YPt4Ga2 (space group P42/mnm) / r2SCAN / main component Vzz of the EFG tensor at Y: 4.42 ×10²¹ V/m² / EFG asymmetry (Y): 0.28 / main component Vzz of the EFG tensor at Ga: 6.19 ×10²¹ V/m² / EFG asymmetry (Ga): 0.53 / Ga quadrupolar coupling magnitude: 25.6 MHz / highest NQR transition frequency for Ga: 13.4 MHz
Al₂Ga₂Yb (space group I4/mmm, No. 139), (101) surface plane, terminated by half a plane of Yb, with Al beneath / r2SCAN / surface formation energy: 1.0 J/m^2
MgNi4Si2 (space group I4/mcm) / r2SCAN / DOS(EF): 0.45 per eV per atom
Sn₂Ni₂TiSc (space group R3m, No. 160), (011̄2) surface plane, nonmagnetic calculation / r2SCAN / surface formation energy: 1.6 J/m^2
Be₂ZnTe₃ (space group Cc, No. 9), antimony-on-tellurium substitution / r2SCAN+rVV10, against HSE06's band edges / energy of the defect's acceptor level (E_VBM = 0): 0.59 eV / ionisation energy of the defect's deepest level with respect to the closer band edge: 0.59 eV
Zn₇Au₄Cu (space group P1̄, No. 2) / r2SCAN / DOS(EF): 0.22 per eV per atom
CuIn₂Pt₃ (space group P3̄m1, No. 164) / HSE06 / volume: 17 Å3/atom
OsNi₂Na₃O₆ (space group C2/m, No. 12) / r2SCAN+U / abs(m_spin) on Ni (SOC): 1.66 Bohr magnetons / abs(m_spin) on Os (SOC): 1.38 Bohr magnetons
Ba₂B₁₀O₁₇ (space group P1̄, No. 2) / r2SCAN / density: 3.47 g/cm³
Ga₁.₂₅Co₀.₇₅O₃ (space group C2/m, No. 12), random substitutional alloy / r2SCAN / mean nearest-neighbour Ga–O distance: 1.94 Å / mean nearest-neighbour Co–O distance: 1.89 Å
MnNd₂BaSeS₄ (space group C2/m, No. 12) / r2SCAN / density: 5.17 g/cm³ / energy relative to the most stable decomposition products: 22 meV atom⁻¹
trirutile cobalt(II) tantalate / r2SCAN+U / Ta quadrupolar coupling magnitude: 616 MHz / highest NQR transition frequency for Ta: 126 MHz
InNaK₂P₂ (space group C2/c, No. 15), sulfur-on-phosphorus substitution, on 1 of 8 sublattice sites / HSE06 (remark: doubtful: the moment doesn't fit the electron count, so bands are partly filled on this k-mesh) / calculated largest energy gap near the Fermi level: 1.461 eV / calculated E_gap (HOMO-LUMO): 0.000 eV / cell spin magnetic moment: 0.750 Bohr magnetons / maximum local spin moment: 0.125 Bohr magnetons
TiMnTe₄ (space group P2/m, No. 10) / HSE06 / calculated band gap: 0.0 eV
Ga₈Rh₄Sc₃ (space group Fm3̄m, No. 225) / r2SCAN / CIE 1976 lightness: 74 / CIELAB a* (+ red, − green): -3 / CIELAB b* (+ yellow, − blue): 4 / C* (CIELAB color): 5
C9H18N4O2 (space group P-1) / r2SCAN+rVV10 / convex hull distance ΔE_hull: 130 meV atom⁻¹ / cohesion energy: 4.40 eV per atom / density: 1.39 g/cm³
CuY₂O₄ (space group Cmce, No. 64) / r2SCAN / calculated min. direct gap: 1.25 eV
VZr (space group P4/nmm, No. 129) / r2SCAN + spin-orbit coupling / V orbital magnetic moment (spin quantization axis along c): -0.020 Bohr magnetons / μ_orb of Zr (spins ∥ a): 0.002 Bohr magnetons / μ_orb of V (spins ∥ a): -0.033 Bohr magnetons
LuSbO3 (space group R3m) / r2SCAN / polycrystalline shear modulus in the Voigt-Reuss-Hill approximation: 28.98 GPa / modulus of elasticity (Hill average): 77.41 GPa / Poisson's ratio νH in the Hill approximation: 0.336 / speed of sound (longitudinal, polycrystalline): 4.141 km s⁻¹ / vt (polycrystal): 2.060 km s⁻¹ / Debye temperature derived from elastic moduli: 268.9 K
NaCeIn2Cl6 (space group C2/m) / HSE06 / calculated band gap: 4.0 eV
Hf₃SiC (space group Cmcm, No. 63) / HSE12s / DOS near EF (about ±0.2 eV): 0.411 states/eV per atom
Mn₂CuF₉ (space group C2/m, No. 12) / r2SCAN+U / saturation magnetisation μ_0M_s: 0.42 T
ZnNbTi₆ (space group P4/mmm, No. 123) / r2SCAN / resistivity–mean free path product along the worst axis: 16.2 ×10⁻¹⁶ Ω m²
CuZnRhO4 (space group Imma) / r2SCAN+U / ⟨q_Bader⟩(Cu): 1.22 e / ⟨q_Bader⟩(Zn): 1.35 e / ⟨q_Bader⟩(Rh): 1.59 e / ⟨q_Bader⟩(O): -1.04 e